DFT results

1. K3BaCl5 (Pmm2): r²SCAN V/N 31.2 Å³/atom
2. Ti5Fe4Ga (P4/mmm): r²SCAN J<sub>s</sub> 0.16 T, electron spin polarisation at ε<sub>F</sub> 6 %
3. Rh2CuPb (Fm-3m): PET-OMat-S (machine-learned potential) V/N 15.8 Å³/atom
4. double perovskite strontium magnesium molybdate (I4/m), H<sub>i</sub> center: r2SCAN with HSE06 band edges (remark: further charges may be stable) (+1/0) thermodynamic transition level above the valence band edge 2.89 eV, (+1/0) thermodynamic transition level below the conduction band edge 0.66 eV